First-principles data

V$_3$Sb$_2$ (C2/m) by r²SCAN+SOC => spin magnetization 0.24 T
MoNi$_3$Pt$_2$ (C2/m) by r²SCAN+SOC => spin magnetization 0.17 T
BaCuMnSe$_3$ (Cmcm) by r²SCAN+SOC => spin magnetization 0.33 T